DFT results

At the DFT (r2SCAN) level, intermetallic Cu<sub>11</sub>Ga<sub>9</sub> (P2/m, monoclinic) shows an energy above hull (E<sub>hull</sub>) of 4 meV/atom, an E<sub>coh</sub> per atom of 3.53 eV atom⁻¹, a Fermi-level density of states of 0.21 per eV per atom, a Sommerfeld parameter γ from the bare DOS at E<sub>F</sub> of 9.8 mJ/(mol K²) and a ρ of 8.05 g/cm3. At the DFT (r2SCAN) level, intermetallic VMoRh<sub>6</sub> (P4/mmm, tetragonal) shows an energy above hull (E<sub>hull</sub>) of 29 meV/atom, an E<sub>coh</sub> per atom of 5.68 eV atom⁻¹, a Fermi-level density of states of 0.61 per eV per atom, a Sommerfeld parameter γ from the bare DOS at E<sub>F</sub> of 11.52 mJ/(mol K²) and a ρ of 11.54 g/cm3. According to DFT (r2SCAN), intermetallic V<sub>4</sub>PdPt<sub>5</sub> (P4/mmm, tetragonal) has an energy above hull (E<sub>hull</sub>) of 37 meV/atom, an E<sub>coh</sub> per atom of 5.69 eV atom⁻¹, a Fermi-level density of states of 0.70 per eV per atom, a Sommerfeld parameter γ from the bare DOS at E<sub>F</sub> of 16.4 mJ/(mol K²), a ρ of 14.86 g/cm3 and a SOC-corrected formation energy of -0.562 eV atom⁻¹. According to DFT (r2SCAN), calcium copper indium germanide (Ca<sub>2</sub>Cu<sub>3</sub>InGe<sub>4</sub>) (P-4m2, tetragonal) has an energy above hull (E<sub>hull</sub>) of 44 meV/atom, an E<sub>coh</sub> per atom of 3.73 eV atom⁻¹, a Fermi-level density of states of 0.23 per eV per atom, a Sommerfeld parameter γ from the bare DOS at E<sub>F</sub> of 5.5 mJ/(mol K²) and a ρ of 6.03 g/cm3. According to DFT (r2SCAN), intermetallic Cr<sub>3</sub>Pd<sub>12</sub>Al (P4/mmm, tetragonal) has an energy above hull (E<sub>hull</sub>) of 12 meV/atom, an E<sub>coh</sub> per atom of 4.22 eV atom⁻¹, a Fermi-level density of states of 1.17 per eV per atom, a Sommerfeld parameter γ from the bare DOS at E<sub>F</sub> of 44.0 mJ/(mol K²) and a ρ of 10.32 g/cm3. At the DFT (r2SCAN) level, intermetallic Ti<sub>2</sub>CoNi<sub>9</sub> (P4/mmm, tetragonal) shows an energy above hull (E<sub>hull</sub>) of 36 meV/atom, an E<sub>coh</sub> per atom of 4.94 eV atom⁻¹, a Fermi-level density of states of 0.77 per eV per atom, a Sommerfeld parameter γ from the bare DOS at E<sub>F</sub> of 22.0 mJ/(mol K²) and a ρ of 8.46 g/cm3. According to r2SCAN+rVV10, AgBiGeTe3 (Imm2) has an energy above hull (E<sub>hull</sub>) of 63 meV/atom, an E<sub>coh</sub> per atom of 2.98 eV atom⁻¹, a Fermi-level density of states of 0.03 per eV per atom, a Sommerfeld parameter γ from the bare DOS at E<sub>F</sub> of 0.48 mJ/(mol K²), a ρ of 7.57 g/cm3 and a SOC-corrected formation energy of -0.070 eV atom⁻¹. According to DFT (r2SCAN), francium lanthanum fluoride (Fr<sub>2</sub>LaF<sub>6</sub>) (P-62m, hexagonal) has an energy above hull (E<sub>hull</sub>) of 61 meV/atom, a Fermi-level density of states of 1.22 per eV per atom, a Sommerfeld parameter γ from the bare DOS at E<sub>F</sub> of 25.92 mJ/(mol K²), a ρ of 6.24 g/cm3 and a SOC-corrected formation energy of -3.246 eV atom⁻¹. At the DFT (r2SCAN) level, lanthanum cobalt germanide (LaCo<sub>2</sub>Ge<sub>2</sub>) (I4/mmm, tetragonal) shows an energy above hull (E<sub>hull</sub>) of 0.0 meV/atom, an E<sub>coh</sub> per atom of 4.77 eV atom⁻¹, a Fermi-level density of states of 0.64 per eV per atom, a Sommerfeld parameter γ from the bare DOS at E<sub>F</sub> of 7.55 mJ/(mol K²) and a ρ of 7.70 g/cm3. At the DFT (r2SCAN) level, intermetallic NiPt<sub>8</sub> (I4/mmm, tetragonal) shows an energy above hull (E<sub>hull</sub>) of 30 meV/atom, an E<sub>coh</sub> per atom of 5.58 eV atom⁻¹, a Fermi-level density of states of 0.88 per eV per atom, a Sommerfeld parameter γ from the bare DOS at E<sub>F</sub> of 18.72 mJ/(mol K²), a ρ of 19.78 g/cm3 and a SOC-corrected formation energy of 0.001 eV atom⁻¹. According to DFT (r2SCAN), intermetallic MgFe<sub>4</sub>Pt<sub>5</sub> (P4/mmm, tetragonal) has an energy above hull (E<sub>hull</sub>) of 22 meV/atom, an E<sub>coh</sub> per atom of 5.31 eV atom⁻¹, a Fermi-level density of states of 0.57 per eV per atom, a Sommerfeld parameter γ from the bare DOS at E<sub>F</sub> of 13.3 mJ/(mol K²), a ρ of 14.3 g/cm3 and a SOC-corrected formation energy of -0.415 eV atom⁻¹. According to DFT (r2SCAN), MoFe2Ni (P4/mmm) has an energy above hull (E<sub>hull</sub>) of 257 meV/atom, an E<sub>coh</sub> per atom of 4.71 eV atom⁻¹, a Fermi-level density of states of 0.62 per eV per atom, a Sommerfeld parameter γ from the bare DOS at E<sub>F</sub> of 5.80 mJ/(mol K²) and a ρ of 9.25 g/cm3. At the DFT (r2SCAN) level, La3Sc2Ga4 (C2/m) shows an energy above hull (E<sub>hull</sub>) of 77 meV/atom, an E<sub>coh</sub> per atom of 4.04 eV atom⁻¹, a Fermi-level density of states of 0.69 per eV per atom, a Sommerfeld parameter γ from the bare DOS at E<sub>F</sub> of 14.58 mJ/(mol K²) and a ρ of 5.56 g/cm3. At the DFT (r2SCAN) level, intermetallic Sc<sub>2</sub>Co<sub>3</sub>Al (R-3m, rhombohedral) shows an energy above hull (E<sub>hull</sub>) of 13 meV/atom, an E<sub>coh</sub> per atom of 4.67 eV atom⁻¹, a Fermi-level density of states of 0.59 per eV per atom, a Sommerfeld parameter γ from the bare DOS at E<sub>F</sub> of 8.40 mJ/(mol K²) and a ρ of 5.55 g/cm3. According to DFT (r2SCAN), MnAu3In (P21/m) has an energy above hull (E<sub>hull</sub>) of 79 meV/atom, an E<sub>coh</sub> per atom of 3.39 eV atom⁻¹, a Fermi-level density of states of 0.32 per eV per atom, a Sommerfeld parameter γ from the bare DOS at E<sub>F</sub> of 3.75 mJ/(mol K²), a ρ of 13.41 g/cm3 and a SOC-corrected formation energy of -0.218 eV atom⁻¹. At the DFT (r2SCAN) level, intermetallic La<sub>2</sub>Pt<sub>2</sub>Au<sub>3</sub> (C2/m, monoclinic) shows an energy above hull (E<sub>hull</sub>) of 55 meV/atom, an E<sub>coh</sub> per atom of 5.11 eV atom⁻¹, a Fermi-level density of states of 0.38 per eV per atom, a Sommerfeld parameter γ from the bare DOS at E<sub>F</sub> of 6.30 mJ/(mol K²), a ρ of 13.54 g/cm3 and a SOC-corrected formation energy of -0.872 eV atom⁻¹. At the r2SCAN+rVV10 level, La4Si4I3 (C2/m) shows an energy above hull (E<sub>hull</sub>) of 0.0 meV/atom, an E<sub>coh</sub> per atom of 4.90 eV atom⁻¹, a Fermi-level density of states of 0.27 per eV per atom, a Sommerfeld parameter γ from the bare DOS at E<sub>F</sub> of 6.9 mJ/(mol K²), a ρ of 5.36 g/cm3 and a SOC-corrected formation energy of -1.208 eV atom⁻¹. According to DFT (r2SCAN), intermetallic Ti<sub>5</sub>PtZn<sub>4</sub> (P4/mmm, tetragonal) has an energy above hull (E<sub>hull</sub>) of 88 meV/atom, an E<sub>coh</sub> per atom of 3.86 eV atom⁻¹, a Fermi-level density of states of 0.48 per eV per atom, a Sommerfeld parameter γ from the bare DOS at E<sub>F</sub> of 11.3 mJ/(mol K²), a ρ of 7.51 g/cm3 and a SOC-corrected formation energy of -0.363 eV atom⁻¹. At the DFT (r2SCAN) level, BaAg8Al4 (I4/mmm) shows an energy above hull (E<sub>hull</sub>) of 33 meV/atom, an E<sub>coh</sub> per atom of 3.17 eV atom⁻¹, a Fermi-level density of states of 0.33 per eV per atom, a Sommerfeld parameter γ from the bare DOS at E<sub>F</sub> of 10.0 mJ/(mol K²) and a ρ of 7.53 g/cm3. According to r2SCAN+rVV10, intermetallic ZrBi<sub>2</sub> (I4/mcm, tetragonal) has an energy above hull (E<sub>hull</sub>) of 6 meV/atom, an E<sub>coh</sub> per atom of 4.07 eV atom⁻¹, a Fermi-level density of states of 0.21 per eV per atom, a Sommerfeld parameter γ from the bare DOS at E<sub>F</sub> of 1.47 mJ/(mol K²), a ρ of 10.71 g/cm3 and a SOC-corrected formation energy of -0.342 eV atom⁻¹. At the DFT (r2SCAN) level, hafnium nickel iridium boride (Hf<sub>2</sub>Ni<sub>2</sub>Ir<sub>4</sub>B) (I4/mmm, tetragonal) shows an energy above hull (E<sub>hull</sub>) of 0.0 meV/atom, an E<sub>coh</sub> per atom of 7.10 eV atom⁻¹, a Fermi-level density of states of 0.41 per eV per atom, a Sommerfeld parameter γ from the bare DOS at E<sub>F</sub> of 8.64 mJ/(mol K²), a ρ of 16.82 g/cm3 and a SOC-corrected formation energy of -0.788 eV atom⁻¹. At the DFT (r2SCAN) level, gadolinium silver silicide (Gd<sub>2</sub>AgSi<sub>3</sub>) (Imm2, orthorhombic) shows an energy above hull (E<sub>hull</sub>) of 0.0 meV/atom, an E<sub>coh</sub> per atom of 4.79 eV atom⁻¹, a Fermi-level density of states of 0.38 per eV per atom, a Sommerfeld parameter γ from the bare DOS at E<sub>F</sub> of 5.40 mJ/(mol K²) and a ρ of 6.93 g/cm3. At the DFT (r2SCAN) level, erbium nickel boride (Er<sub>3</sub>Ni<sub>7</sub>B<sub>2</sub>) (P6<sub>3</sub>/mmc, hexagonal) shows an energy above hull (E<sub>hull</sub>) of 0.0 meV/atom, a Fermi-level density of states of 0.46 per eV per atom, a Sommerfeld parameter γ from the bare DOS at E<sub>F</sub> of 13.1 mJ/(mol K²) and a ρ of 10.13 g/cm3. According to DFT (r2SCAN), rhodium palladium germanide (RhPd<sub>3</sub>Ge<sub>4</sub>) (Pm, monoclinic) has an energy above hull (E<sub>hull</sub>) of 0.0 meV/atom, an E<sub>coh</sub> per atom of 4.63 eV atom⁻¹, a Fermi-level density of states of 0.25 per eV per atom, a Sommerfeld parameter γ from the bare DOS at E<sub>F</sub> of 4.64 mJ/(mol K²) and a ρ of 9.35 g/cm3. At the DFT (r2SCAN) level, La3HfN4 (Cmmm) shows an energy above hull (E<sub>hull</sub>) of 80 meV/atom, an E<sub>coh</sub> per atom of 6.24 eV atom⁻¹, a Fermi-level density of states of 0.19 per eV per atom, a Sommerfeld parameter γ from the bare DOS at E<sub>F</sub> of 3.60 mJ/(mol K²), a ρ of 8.26 g/cm3 and a SOC-corrected formation energy of -1.573 eV atom⁻¹. According to r2SCAN+rVV10, thallium scandium protactinium sulfide (Tl<sub>3</sub>Sc<sub>2</sub>PaS<sub>6</sub>) (C2/m, monoclinic) has an energy above hull (E<sub>hull</sub>) of 63 meV/atom, an E<sub>coh</sub> per atom of 4.89 eV atom⁻¹, a Fermi-level density of states of 0.36 per eV per atom, a Sommerfeld parameter γ from the bare DOS at E<sub>F</sub> of 10.2 mJ/(mol K²), a ρ of 6.27 g/cm3 and a SOC-corrected formation energy of -1.465 eV atom⁻¹. According to DFT (r2SCAN), Zr2CoCuZn (P2_1/m) has an energy above hull (E<sub>hull</sub>) of 92 meV/atom, an E<sub>coh</sub> per atom of 4.50 eV atom⁻¹, a Fermi-level density of states of 0.70 per eV per atom, a Sommerfeld parameter γ from the bare DOS at E<sub>F</sub> of 8.25 mJ/(mol K²) and a ρ of 7.57 g/cm3. At the DFT (r2SCAN) level, WFeCo2 (P4/mmm) shows an energy above hull (E<sub>hull</sub>) of 296 meV/atom, an E<sub>coh</sub> per atom of 5.34 eV atom⁻¹, a Fermi-level density of states of 0.31 per eV per atom, a Sommerfeld parameter γ from the bare DOS at E<sub>F</sub> of 2.92 mJ/(mol K²), a ρ of 12.79 g/cm3 and a SOC-corrected formation energy of 0.190 eV atom⁻¹. At the DFT (r2SCAN) level, intermetallic ZrCoNi (Imma, orthorhombic) shows an energy above hull (E<sub>hull</sub>) of 61 meV/atom, an E<sub>coh</sub> per atom of 5.31 eV atom⁻¹, a Fermi-level density of states of 0.85 per eV per atom, a Sommerfeld parameter γ from the bare DOS at E<sub>F</sub> of 6.03 mJ/(mol K²) and a ρ of 8.36 g/cm3. At the DFT (r2SCAN) level, ruthenium aluminum antimonide (Ru<sub>2</sub>AlSb) (Fm-3m, cubic) shows an energy above hull (E<sub>hull</sub>) of 100 meV/atom, an E<sub>coh</sub> per atom of 5.05 eV atom⁻¹, a Fermi-level density of states of 0.09 per eV per atom, a Sommerfeld parameter γ from the bare DOS at E<sub>F</sub> of 0.88 mJ/(mol K²), a ρ of 9.80 g/cm3 and a SOC-corrected formation energy of -0.357 eV atom⁻¹. At the DFT (r2SCAN) level, intermetallic Zr<sub>3</sub>Co<sub>2</sub>Ru (P4/mmm, tetragonal) shows an energy above hull (E<sub>hull</sub>) of 6 meV/atom, an E<sub>coh</sub> per atom of 5.92 eV atom⁻¹, a Fermi-level density of states of 0.46 per eV per atom, a Sommerfeld parameter γ from the bare DOS at E<sub>F</sub> of 6.48 mJ/(mol K²) and a ρ of 8.11 g/cm3. According to DFT (r2SCAN), intermetallic La<sub>2</sub>Au<sub>3</sub>Al (Fmmm, orthorhombic) has an energy above hull (E<sub>hull</sub>) of 31 meV/atom, an E<sub>coh</sub> per atom of 4.46 eV atom⁻¹, a Fermi-level density of states of 0.77 per eV per atom, a Sommerfeld parameter γ from the bare DOS at E<sub>F</sub> of 10.92 mJ/(mol K²), a ρ of 10.27 g/cm3 and a SOC-corrected formation energy of -0.870 eV atom⁻¹.